Ba2NCl [R-3m] was studied in r2SCAN+rVV10, where its ρ_calc equals 4.93 g/cm³, its decomposition energy (negative if stable) equals -54 meV/atom and its cohesive energy (E_coh) equals 4.30 eV atom⁻¹.
potassium platinum boride (KPt2B) [I4/mmm, #139] was studied in r2SCAN meta-GGA, where its ρ_calc equals 8.28 g/cm³, its cohesive energy (E_coh) equals 4.90 eV atom⁻¹ and its total DOS at the Fermi energy equals 0.28 per eV per atom.
Within r2SCAN meta-GGA, LiMn2AsS [P4/nmm, #129] is found to have a ρ_calc of 3.91 g/cm³ and a cohesive energy (E_coh) of 3.60 eV atom⁻¹.
tungsten manganese boride (WMn2B4) [Immm, #71] was studied in r2SCAN meta-GGA, where its ρ_calc equals 9.37 g/cm³, its decomposition energy (negative if stable) equals 37 meV/atom, its cohesive energy (E_coh) equals 5.99 eV atom⁻¹ and its total DOS at the Fermi energy equals 0.30 per eV per atom.